DFT results

cubic RbBr(110)/orthorhombic DyCl3(010) interface by r²SCAN+rVV10 with HSE06 band edges (remark: 4f levels left out) -> valence band offset ΔEv (positive if lower in DyCl3) 1.93 eV, conduction band offset ΔEc (positive if lower in DyCl3) 2.50 eV